Calculated properties

At the RPA@r²SCAN level, RbCdP (P-6m2) shows a ΔEf of -0.41 eV/atom.

At the r²SCAN level, MgPt₇In₂P₂ (I4/mmm) shows a ΔEf of -0.59 eV/atom.